DFT results

Formula; Symmetry; Case; Theory; Remark; Result; experiment
FeTeSe; P2/m; -; r²SCAN; -; bulk modulus 48 GPa; -
HgCdTe2; P-4m2; Te 3d, reference: NiTe2, in space group 164; r²SCAN; -; "core-level-to-VBM binding energy difference 572.18 eV; core-electron binding energy shift (ΔCEBE) -0.44 eV; initial-state BE shift -1.11 eV; core-hole screening contribution to the binding energy shift 0.67 eV"; -
C10H4F2; P21/c; -; r2SCAN+rVV10; -; "avg. Bader charge (C) 0.07 e; avg. Bader charge (F) -0.69 e"; -
Sc5Ag4Zn (110); P4/mmm; 9.5 Å thin film; HSE06; -; calculated bandgap 0.0 eV; -
indium monoselenide (InSe); F-43m; -; PBEsol+D3; doubtful: it includes the strain energy of another functional's geometry; structural energy difference relative to the R3m form 282.8 meV/atom; -
Hf2(CN2)N2; P-3m1; Si at the N position, Wyckoff 2c, x = 0, y = 0, z = 0.15, at equilibrium with the competing phases the host would decompose into; r2SCAN with HSE06 band edges; further charges may be stable; formation energy with the Fermi level at midgap 7.20 eV; -
Ti2GeSi; P21/m; -; r²SCAN; -; "mean on-site force constant Φii of Ti 175 N/m; mean on-site force constant Φii of Ge 180 N/m; mean on-site force constant Φii of Si 207 N/m"; -
LiTl2SbSe4; I-4; -; r2SCAN+rVV10; -; "me* (∥ ab) 0.98 m_e; electron m* (∥ c) 0.51 m_e"; -
Cu2CdSiSe3S; Cm; Mg at the Cu position, in the growth limit that most favours this defect; r2SCAN with HSE06 band edges; further charges may be stable; "defect formation energy at the valence band maximum (q = +1) -0.04 eV; defect formation energy at the valence band maximum (q = 0) 1.62 eV"; -
Rb2KNaO2; Ibam; -; r²SCAN; -; "electron DOS effective mass 0.38 m_e; NC (300 K) 5.8e+18 per cm³; spacing of the two lowest CBs 0.98 eV; effective mass of holes 5.6 m_e; hole DOS mass mdh 5.7 m_e; effective density of states at the valence band edge at 300 K 3.4e+20 per cm³"; -
LaPdAuAl2; P4/nmm; -; r²SCAN; -; formation enthalpy -0.9 eV/atom; -
K2CeBiS4; P2/m; -; r2SCAN+rVV10; -; "b-axis electron effective mass 0.23 m_e; mn* at 5° to the bc-plane normal 0.81 m_e; effective mass mn* for electrons 5° away from the c axis 2.9 m_e"; -
double perovskite Gd2ZnTiO6; -; -; r²SCAN; -; "single-crystal elastic constant C44 110 GPa; single-crystal elastic constant C55 85.0 GPa; single-crystal elastic constant C66 64.2 GPa; single-crystal elastic constant C15 2.5 GPa; single-crystal elastic constant C25 -3.1 GPa; single-crystal elastic constant C35 4.4 GPa"; -
RbSm3F10 (100); Fm-3m; terminated by Sm over a half layer of Rb and 4 F; r²SCAN; 4f levels left out; "filled surface-state level above Ev 0.12 eV; onset of empty surface states below the bulk CB edge 0.36 eV; mean in-plane tensile surface stress 0.2 N/m"; -
Ba2CaAg2S4 (010); C2/m; 8.1 Å thin film; vdW-DF-C09; -; surface ionization potential (IP) 3.7 eV; -
BaSrCd4N4; C2/m; -; WC; doubtful: it includes the strain energy of another functional's geometry; excess enthalpy over a mechanical mixture of P-3m1 SrCd2N2 and P-3m1 BaCd2N2 9.745 meV/atom; -
Sc3Au4Al7; C2/m; -; r²SCAN; -; formation enthalpy -0.7 eV/atom; -
Ca2CoZnO2S2; P3m1; -; B3PW91; -; calculated bandgap 2.8 eV; -
SrPb5Te6; C2/m; on the lattice of SrCa5Te6; PBEsol; -; me* 0.14 m_e; -
C2H6Cl5SeTa; Cmc21; +1.12% shear deformation between [001] and [100]; HSE06+D3(BJ); doubtful: the cell may not be fully relaxed; calculated direct band gap 3.248 eV; -
wurtzite GaN; P63mc; Sn on Ga's site next to interstitial F; HSE06; F_i can rearrange into a lower defect; "pairing energy (energy cost of separating the pair) for Fermi level at the valence band maximum -0.47 eV; pairing energy (energy cost of separating the pair) for Fermi level in the middle of the gap 0.80 eV; pairing energy (energy cost of separating the pair) for Fermi level at the conduction band minimum 0.80 eV; pairing energy (energy cost of separating the pair) for neutral pair from neutral constituents 3.32 eV"; -
Mg2HgZnSe4; P-4m2; -; WC; -; formation enthalpy -0.8 eV/atom; -
La3CuZn; Cmcm; -; r²SCAN; -; total magnetic moment per atom 0.0 μB per atom; -
thallium formate (TlHCO2); Pnna; p-type conduction; HSE06 + spin-orbit coupling; -; "Seebeck coefficient at 900 K and a carrier concentration of 1e+18 cm⁻³ 707 μV K⁻¹; Seebeck coefficient at 900 K and a carrier concentration of 1e+19 cm⁻³ 508 μV K⁻¹; Seebeck coefficient at 900 K and a carrier concentration of 1e+20 cm⁻³ 311 μV K⁻¹; Seebeck coefficient at 900 K and a carrier concentration of 1e+21 cm⁻³ 126 μV K⁻¹"; -
titanium dibromide (TiBr2); P-3m1; T/K = 300; r2SCAN+U+rVV10; -; "lattice thermal conductivity (κl) along [100] 7.6 W/(m·K); b-axis lattice thermal conductivity 7.6 W/(m·K); LTC along the c-axis 1.1 W/(m·K)"; -
InI(111)/Si(111) junction; -; -; r2SCAN+rVV10 with HSE06 band edges; -; "valence band offset (InI relative to Si) 0.149 eV; conduction band offset (InI relative to Si) 0.449 eV"; -
indium niobate (InNbO4); Cmmm; -; MACE-MPA-0 (machine-learned potential); -; formation enthalpy -2.3 eV/atom; -
calcium stannate (CaSnO3); R-3; ε_biax = -2% in the (0001) plane; PBEsol; -; total (electronic + ionic) dielectric constant 11; unstrained CaSnO3 (Pnma): static permittivity = 14 (ceramic)
Cr4Re (312); I4/m; -; r²SCAN; -; surface energy 3.0 J/m²; -
Hf3PtC; Cmcm; -; r²SCAN; -; "intraband plasma frequency 2.95 eV; root mean square (RMS) electron velocity on the Fermi surface 3.39 ×10⁵ m/s; ρ0λ product 20.8 ×10⁻¹⁶ Ω m²; minimum plasma energy ħω_p 1.70 eV; Drude plasma energy (maximum over directions) 4.07 eV; electrical resistivity times electron mean free path (ρ·λ) for transport along the best axis 11.5 ×10⁻¹⁶ Ω m²"; -
WTeS on arsenene; -; -; r2SCAN+rVV10 with HSE06 band edges; this method failed a lab check: barrier for holes; valence band offset (arsenene relative to WTeS) 0.275 eV; -
cubic rubidium lead trichloride; -; electrons as charge carriers; r2SCAN + spin-orbit coupling; -; "(S²σ/τ)_max at T = 300 K 1.7 ×10¹⁰ W/(m K² s); (S²σ/τ)_max at T = 600 K 4.7 ×10¹⁰ W/(m K² s); (S²σ/τ)_max at T = 900 K 10 ×10¹⁰ W/(m K² s)"; -